compound, space group, method, states at the Fermi level [per eV per atom]
ScTaAl₄, #216, r2SCAN, 0.10